Calculated properties

[r2SCAN+rVV10] HgCdTe2(001) [zincblende (100)]/CdZnTe2(100) [zincblende (110)]: interface separation energy = 0.22 J/m2, shortest interatomic distance across the interface = 2.85 Å, interface dipole = -0.15 eV
[r2SCAN+rVV10] MoSi2(110)/LaRh2(111): interface separation energy = 3.17 J/m2, shortest interatomic distance across the interface = 2.34 Å, work function of the film minus that of the substrate = 1.17 eV
[r2SCAN+rVV10] P-3m1 MgI2(0001) on I41/a BaMoO4(112): interface separation energy = 0.273 J/m2, shortest interatomic distance across the interface = 3.11 Å, interface dipole = -0.253 eV
[r2SCAN+rVV10] Pt(111)/NiAs(10-10), coincidence cell 2: interface separation energy = 2.81 J/m2, shortest interatomic distance across the interface = 2.33 Å, work function of the film minus that of the substrate = 0.770 eV
[r2SCAN+rVV10] SrO(100)/Sc2S3(001): interface separation energy = 0.96 J/m2, shortest interatomic distance across the interface = 2.00 Å, interface dipole = -2.44 eV
[r2SCAN+rVV10] InGaSb2(100) [zincblende (110)]/ZnSe(110): interface separation energy = 0.37 J/m2, shortest interatomic distance across the interface = 2.58 Å, interface dipole = -0.33 eV
[r2SCAN+rVV10] V2B3(010)/LaTe(100): interface separation energy = 2.18 J/m2, shortest interatomic distance across the interface = 2.35 Å, work function of the film minus that of the substrate = 1.59 eV
[r2SCAN+rVV10] KZnF3(100)/ZrSiO4(110): interface separation energy = 1.20 J/m2, shortest interatomic distance across the interface = 1.93 Å, interface dipole = -1.23 eV
[r2SCAN+rVV10] CaGa2As2(10-14)/tetragonal PbTiO3(100): interface separation energy = 1.15 J/m2, shortest interatomic distance across the interface = 2.11 Å, interface dipole = 0.24 eV
[r2SCAN+rVV10] TaB2(0001)/Rh(111): interface separation energy = 6.28 J/m2, shortest interatomic distance across the interface = 2.44 Å, work function of the film minus that of the substrate = -0.318 eV
[r2SCAN+rVV10] Ti(0001)/Mo3Te4(10-11): interface separation energy = 2.51 J/m2, shortest interatomic distance across the interface = 2.61 Å, work function of the film minus that of the substrate = -0.422 eV
[r2SCAN+rVV10] Gd2BiO2(001)/Nb2AlC(0001): interface separation energy = 3.29 J/m2, shortest interatomic distance across the interface = 2.80 Å, work function of the film minus that of the substrate = 0.296 eV
[r2SCAN+rVV10] PtGe(001)/HoHg(100): interface separation energy = 3.58 J/m2, shortest interatomic distance across the interface = 2.74 Å, work function of the film minus that of the substrate = 1.35 eV
[r2SCAN+rVV10] TiAl3(101)/CdTe(110) (remark: this method failed a lab check: work of separation): interface separation energy = 1.47 J/m2
[r2SCAN+rVV10] Im-3m Li(110) on Fm-3m YB12(110), fit 2: interface separation energy = 2.78 J/m2, shortest interatomic distance across the interface = 2.15 Å, work function of the film minus that of the substrate = -2.07 eV
[r2SCAN+rVV10] CoAl(100)/ThN(100), coincidence cell 2: interface separation energy = 3.74 J/m2, shortest interatomic distance across the interface = 2.05 Å, work function of the film minus that of the substrate = 1.88 eV
[r2SCAN+rVV10] Immm CsS(010) on I-42d CuInS2(101): interface separation energy = 0.549 J/m2, shortest interatomic distance across the interface = 2.51 Å, interface dipole = -2.25 eV
[r2SCAN+rVV10] I4/mmm Dy2O2Te(103) on C2/c MgGeO3(110): interface separation energy = 1.31 J/m2, shortest interatomic distance across the interface = 1.99 Å, interface dipole = -0.111 eV
[r2SCAN+rVV10] YCuS2(100)/InGaN2(010) [wurtzite (10-10)]: interface separation energy = 1.41 J/m2, shortest interatomic distance across the interface = 2.28 Å, interface dipole = 1.13 eV
[r2SCAN+rVV10] SrO(100)/trigonal La2O3(01-11): interface separation energy = 0.88 J/m2, shortest interatomic distance across the interface = 2.37 Å, interface dipole = -0.70 eV
[r2SCAN+rVV10] ZnSiAs2(100)/InPO4(011): interface separation energy = 1.19 J/m2, shortest interatomic distance across the interface = 2.08 Å, interface dipole = -0.786 eV
[r2SCAN+rVV10] Cu(100)/ZnSnAs2(100) (remark: this method failed a lab check: work of separation): interface separation energy = 1.88 J/m2
[r2SCAN+rVV10] Pd(111) on LiYF4(112) (scheelite structure) (remark: this method failed a lab check: a work of adhesion's change between two substrates): work of interfacial separation per unit area = 0.55 J/m2, min(W_sep, 2γ_metal) = 0.55 J/m2, equilibrium wetting angle θ_eq = 135 °
[r2SCAN+rVV10] HoS(100)/InGaP2(100) [zincblende (110)] (remark: this method failed a lab check: work of separation): interface separation energy = 1.34 J/m2